When rhombohedral ordered GeS₀.₅Te₀.₅ (R3m) (+1% biaxial strain in the (0001) plane) is calculated with rev-vdW-DF2, the cell parameter a is 4.044 Å, the c-axis lattice parameter is 20.31 Å, the density ρ is 5.282 g/cc, the avg. NN distance r_NN is 2.712 Å, the shortest Ge–neighbor distance in the first coordination shell is 2.611 Å and the maximum distance from Ge to its first-shell neighbors is 2.997 Å.